With r²SCAN, we obtain for Na2MnRh2S6 [C2/m] a unit cell volume of 418.9 Å³ and a number of formula units Z of 2. Calculations on Ba2CoO3 [P4/nmm] with r²SCAN yield a unit cell volume (12 atoms) of 205.2 Å³. Calculations on Rh4PtGa5 [P4/mmm] with r²SCAN yield a unit cell volume (Z = 1) of 138.2 Å³. With r²SCAN, we obtain for L12 Pt3Zn a unit cell volume (Z = 1) of 59.08 Å³.